Computed values

Formula, Space group, Method, Result
Ta4Ru5Ge, P4/mmm, r2SCAN, energy above hull 93 meV/atom; cohesive energy 7.06 eV/atom; states at Fermi level 0.71 per eV per atom; unenhanced Sommerfeld coefficient 16.7 mJ/(mol K²); density 14.13 g/cm³; formation energy with spin-orbit coupling -0.351 eV/atom
ZnNiP2O7, #2, r2SCAN+U, vibrational entropy (50 K) 9 J/(mol K); vibrational entropy (100 K) 40 J/(mol K); vibrational entropy (200 K) 111 J/(mol K); vibrational entropy (298 K) 175 J/(mol K); vibrational entropy (600 K) 322 J/(mol K); vibrational entropy (1000 K) 450 J/(mol K)